Computed values

- GeMe3(NMe2), 320 °C: B3LYP-D3(BJ) energies with OrbMol vibrations in transition-state theory and a hole-coating simulation common logarithm of the covered fraction of the less reactive surface -7.12